Calculated properties

We ran r²SCAN on CoNi3Si8 [No. 123] and found that its unit cell volume is 153.3 Å³ and its number of formula units Z is 1.
When NiSb3O6 [No. 2] is calculated with r2SCAN+U+rVV10, the unit cell volume is 1157 Å³, the number of atoms in the cell is 80 and the volume per atom is 14.46 Å³.
We ran r²SCAN on Zr2BC [Cmcm] and found that its cell volume is 216.0 Å³, its number of formula units Z is 4 and its volume per atom is 13.50 Å³.
When AlGa3Sn4Se4 [Pm] is calculated with r2SCAN+rVV10, the unit cell volume (12 atoms) is 336.8 Å³ and the volume per atom is 28.07 Å³.